Compound, Symmetry, Method, Result
MgIrZn2, #139, DFT-r2SCAN, states at Fermi level with spin-orbit coupling 0.35 per eV per atom; cohesive energy with spin-orbit coupling 3.08 eV/atom
Sr3Ir4Ga2, #12, DFT-r2SCAN, states at Fermi level with spin-orbit coupling 0.36 per eV per atom
NbPtAu, Cmcm, DFT-r2SCAN, states at Fermi level with spin-orbit coupling 0.62 per eV per atom
ordered Hf0.5Ti1.5Fe, #123, DFT-r2SCAN, states at Fermi level with spin-orbit coupling 0.87 per eV per atom; cohesive energy with spin-orbit coupling 4.95 eV/atom
Sr3CaIr8, R3m, DFT-r2SCAN, states at Fermi level with spin-orbit coupling 0.95 per eV per atom
Ag3AuZn3, #65, DFT-r2SCAN, states at Fermi level with spin-orbit coupling 0.26 per eV per atom
IrCuZn2, #65, DFT-r2SCAN, states at Fermi level with spin-orbit coupling 0.25 per eV per atom; cohesive energy with spin-orbit coupling 3.52 eV/atom
IrZn5, #65, DFT-r2SCAN, states at Fermi level with spin-orbit coupling 0.28 per eV per atom; cohesive energy with spin-orbit coupling 2.45 eV/atom
LaNi2SnSb, #129, DFT-r2SCAN, states at Fermi level with spin-orbit coupling 0.69 per eV per atom
Ag2Au7, #189, DFT-r2SCAN, states at Fermi level with spin-orbit coupling 0.26 per eV per atom
Mg3Ir4Si, #139, DFT-r2SCAN, states at Fermi level with spin-orbit coupling 0.29 per eV per atom; cohesive energy with spin-orbit coupling 4.93 eV/atom
Mg2BiSe, #166, DFT-r2SCAN, states at Fermi level with spin-orbit coupling 0.25 per eV per atom
Ag5BiS5, #12, DFT-r2SCAN, states at Fermi level with spin-orbit coupling 0.37 per eV per atom
Ba2Au4ZnGe3, #115, DFT-r2SCAN, states at Fermi level with spin-orbit coupling 0.39 per eV per atom
HfFeAl4, #51, DFT-r2SCAN, states at Fermi level with spin-orbit coupling 0.35 per eV per atom; cohesive energy with spin-orbit coupling 4.43 eV/atom
La2Zn3Sn, #69, DFT-r2SCAN, states at Fermi level with spin-orbit coupling 0.57 per eV per atom
HfNiIrGa, #216, DFT-r2SCAN, states at Fermi level with spin-orbit coupling 0.22 per eV per atom
BaPtZn3, #74, DFT-r2SCAN, states at Fermi level with spin-orbit coupling 0.56 per eV per atom
Ca3Au4Al4, #217, DFT-r2SCAN, states at Fermi level with spin-orbit coupling 0.55 per eV per atom
Sn4Se3S2, #12, r2SCAN+rVV10, states at Fermi level with spin-orbit coupling 0.34 per eV per atom
ordered Hf0.5Ti0.5Ga, #123, DFT-r2SCAN, states at Fermi level with spin-orbit coupling 0.55 per eV per atom
Co2Pd2Pt, #71, DFT-r2SCAN, states at Fermi level with spin-orbit coupling 0.71 per eV per atom
La2Bi2O7, #227, DFT-r2SCAN, states at Fermi level with spin-orbit coupling 0.48 per eV per atom
CaPtZn2Ga, #44, DFT-r2SCAN, states at Fermi level with spin-orbit coupling 0.44 per eV per atom